When Ta3Nb2CrC6 (P3m1) (-1.5% [1-100] uniaxial strain) is calculated with PBEsol+DMFT, the electronic specific heat coefficient is 40.25 mJ/(mol K²).